First-principles data

We ran r2SCAN+rVV10 on ordered Rb0.5Na0.5InI3 (R3) and found that its energy above hull is 75 meV/atom, its cohesive energy is 2.53 eV/atom, its density is 4.34 g/cm³ and its formation energy with spin-orbit coupling is -0.923 eV/atom.
When the XPS Sn 3d signal of ottemannite Sn2S3 (reference: white tin, in space group 141) is calculated with r2SCAN, the binding energy from the valence band top is 485.76 eV, the binding energy shift is 0.86 eV, the initial state part of the shift is -0.09 eV and the screening part of the shift is 0.95 eV.